compound; space group; system; method; remark; result; experimental value
ordered HgTe0.25S0.75; Pmn21; electron carriers; r²SCAN + spin-orbit coupling; The undoped crystal's own electrons and holes change the coefficient by 10 μV/K or more up to 10¹⁸ per cm³ at 300 K, up to 10¹⁹ at 600 K and up to 10¹⁹ at 900 K, and the second set's often at heavier doping and lower temperature too. Those values hang on the gap, and on giving electrons and holes the same relaxation time. r2SCAN usually makes a gap too narrow; "maximum S²σ/τ at 300 K 0.68 ×10¹⁰ W/(m K² s); maximum S²σ/τ at 600 K 2.0 ×10¹⁰ W/(m K² s); maximum S²σ/τ at 900 K 4.2 ×10¹⁰ W/(m K² s)"; -
In4GaAs3Sb2; Cm; (010) surface, 6.6 Å film; HSE06; -; calculated direct band gap 1.162 eV; -
YPdZn; Pnma; (100) surface, ending in Y over Zn; r²SCAN; -; surface energy 1.38 J/m2; -
Pt3Cu2; R-3m; -; HSE06; -; electronic DOS in a window of about ±0.4 eV centered on the Fermi energy 0.567 states/eV per atom; -
Ba2MgNpO6; Fm-3m; -; r²SCAN; -; Np-site μ_spin magnitude (incl. SOC) 0.94 μ_B; -
Ga4AsP3; P-43m; -; r²SCAN; -; "constant-volume temperature coefficient of the bandgap at 300 K -0.35 meV/K; explicit (electron-phonon) part of the zero-point shift of E_g -63 meV; explicit electron-phonon contribution to the E_g shift at 300 K (zero-point plus thermal) -134 meV"; -
Zn (0001) deposited on CrB-structured TaB (111); -; -; r²SCAN+rVV10; -; "interfacial work of separation 2.54 J/m2; min(W_sep, 2γ_metal) 1.15 J/m2; contact angle θ 0 °; interfacial separation 1.93 Å"; -
AgAl2BrTe3; Cm; -; r²SCAN+rVV10; -; "electron DOS effective mass 0.79 m0; effective density of states in the conduction band at 300 K 1.8e+19 per cm³; energy of the next conduction band above the lowest one 0.18 eV; effective mass of a hole (m*_h) 0.64 m0; valence-band density-of-states effective mass 1.5 m0; 300 K effective density of valence-band states N_V 4.4e+19 per cm³"; -
Cu3Au3Al2; Immm; -; r²SCAN; -; "hyperbolic spectral bandwidth Δ(ħω) 0.00 eV; interband ε_2 averaged over 800–2500 nm 33"; -
cubic silicon hexaboride; -; -; HSE06; -; calculated energy band gap 0.48 eV; SiB6 (Pnnm): band gap 0.5 eV (approximate)
Ir on top of InAs (110); -; -; r²SCAN; -; specific interface energy γ_i 1.09 J/m2; -
AlLa3O; Pm-3m; shear strain of +3.38% between the [110] and [001] directions; r²SCAN; -; "mean nearest-neighbour (NN) spacing 2.720 Å; shortest Al nearest-neighbour distance 3.521 Å; first-shell Al bond distance (max.) 3.606 Å"; -
FeGaPt2; I4/mmm; uniaxial [001] strain of +2%; optB88-vdW; -; calculated energy band gap 0.00 eV; -
Mo3Mn; Pm-3n; -; r²SCAN; -; bulk elastic modulus 223 GPa; -
F3O3Tl3W; R3; -; SevenNet-0 (machine-learned potential); -; "C11 36.84 GPa; C12 32.55 GPa; C13 23.70 GPa; C33 27.60 GPa; C44 7.45 GPa"; -
Eu2Mo3O10(SeO3)2·H2O; P21/m; -; r²SCAN; -; degree of transport spin polarisation 99 %; -
AlCuZr; P-62m; -; r²SCAN; -; atomic volume 16.5 Å³/atom; -
K4Ni3O6; P1; -; r²SCAN+U; -; ΔE to next VB (same spin) 0.02 eV; -
Y6Sb2TeSe3; C2/m; -; r²SCAN+rVV10; -; ρλ along the worst axis 34.2 ×10⁻¹⁶ Ω m²; -
Ra2CaCu2HgO6; P4/mmm; -; HSE06; -; max abs(m) in Cu atomic spheres 0.65 μ_B; -
Sc3GaC; P63/mmc; -; HSE06; -; atomic volume 18.3 Å³/atom; -
BiCaCsI6; P312; -; r²SCAN+rVV10; -; formation enthalpy -1.22 eV atom⁻¹; -
Ca2Cu6Ge5; I4/mmm; -; r²SCAN; -; "C11 162 GPa; C12 43.6 GPa; C13 66.7 GPa; C33 165 GPa; C44 31.6 GPa; C66 26.8 GPa"; -
Nb5Si3B; P63/mcm; -; r²SCAN; -; "shear modulus G 136 GPa; elastic modulus (E) 336 GPa"; -